Calculated properties

In4Ge4Si4AsP3 in P21 by a fit to the RPA's screening (on r2SCAN's bands) → reciprocal screening length 1.19 Å⁻¹